V₂SnC MAX phase | DFT-PBEsol | magnetic moment 0.00 μB per formula unit
triclinic C₃₀H₁₅IN₉ (space group P1) | HSE06+D3(BJ) (remark: another spin order may be lower) | magnetic moment 1.00 μB per formula unit
orthorhombic CrNb₂CN₂ (space group Imm2) | DFT-PBEsol (remark: another spin order may be lower) | magnetic moment 1.75 μB per formula unit
rhombohedral BaCuZn₂ (space group R3̄m) | DFT-PBEsol | magnetic moment 0.00 μB per formula unit